CdI<sub>2</sub>/SnSe<sub>2</sub> van der Waals heterostructure
functional: r2SCAN+rVV10 with HSE06 band edges
remark: this method failed a lab check: barrier for holes
valence band offset (bottom layer relative to the top layer): 0.179 eV

W<sub>0.5</sub>Mo<sub>0.5</sub>S<sub>2</sub>/PtTeSe van der Waals heterostructure
functional: r2SCAN+rVV10 with HSE06 band edges
remark: this method failed a lab check: barrier for holes
valence band offset (bottom layer relative to the top layer): 0.406 eV

PtSeS on MoSe2
functional: r2SCAN+rVV10 with HSE06 band edges
remark: this method failed a lab check: barrier for holes
valence band offset (bottom layer relative to the top layer): 0.983 eV

W<sub>0.5</sub>Mo<sub>0.5</sub>S<sub>2</sub>/InSe van der Waals heterostructure
functional: r2SCAN+rVV10 with HSE06 band edges
remark: this method failed a lab check: barrier for holes
valence band offset (bottom layer relative to the top layer): -0.368 eV